Computed values

Q: What does r2SCAN give for Al7BN8 [Cm]?
A: The vibrational entropy (50 K) is 2 J/(mol K), the vibrational entropy (100 K) is 14 J/(mol K), the vibrational entropy (200 K) is 77 J/(mol K), the vibrational entropy (298 K) is 152 J/(mol K), the vibrational entropy (600 K) is 357 J/(mol K) and the vibrational entropy (1000 K) is 542 J/(mol K).

Q: What does r2SCAN give for Ga2AgBa3 [Cmmm]?
A: The energy above hull is 94 meV/atom, the cohesive energy is 2.76 eV/atom, the states at Fermi level is 0.49 per eV per atom, the unenhanced Sommerfeld coefficient is 6.96 mJ/(mol K²) and the density is 5.39 g/cm³.

Q: What does r2SCAN give for GaSc [P4/mmm]?
A: The energy above hull is 48 meV/atom, the cohesive energy is 4.07 eV/atom, the states at Fermi level is 0.53 per eV per atom, the unenhanced Sommerfeld coefficient is 2.48 mJ/(mol K²) and the density is 5.12 g/cm³.

Q: What does r2SCAN give for Cu6Sn5 with 5/12 substitution of Cu atoms by Fe and 5/10 substitution of Sn atoms by Pb (remark: it fails the test of stability)?
A: The volume change on forming from the elements is -5.39 %, the heat of formation is 0.1373 eV/atom and the energy above competing phases is 0.1610 eV/atom.

Task: estimate the PBEsol+DMFT result for a slab cut parallel to the (001) plane of Al3Fe4 (~10 Å slab cut parallel to the {100} planes of the cubic parent structure).
Answer: electronic heat capacity coefficient γ 158.20 mJ/(mol K²)

Task: estimate the r2SCAN result for Ti2IrGa [F-43m].
Answer: energy above hull 38 meV/atom, cohesive energy 5.55 eV/atom, states at Fermi level 0.47 per eV per atom, unenhanced Sommerfeld coefficient 4.44 mJ/(mol K²), density 9.93 g/cm³ and formation energy with spin-orbit coupling -0.712 eV/atom

Q: What does r2SCAN+rVV10 give for InBaGeF [P4/nmm]?
A: The vibrational entropy (50 K) is 22.8 J/(mol K), the vibrational entropy (100 K) is 61.6 J/(mol K), the vibrational entropy (200 K) is 118.8 J/(mol K), the vibrational entropy (298 K) is 156.4 J/(mol K), the vibrational entropy (600 K) is 224.4 J/(mol K) and the vibrational entropy (1000 K) is 275.2 J/(mol K).

Task: estimate the r2SCAN result for Mn2Te3 [P63/mcm].
Answer: energy above hull 74 meV/atom, cohesive energy 3.07 eV/atom, states at Fermi level 0.31 per eV per atom, unenhanced Sommerfeld coefficient 3.70 mJ/(mol K²), density 6.30 g/cm³ and formation energy with spin-orbit coupling -0.411 eV/atom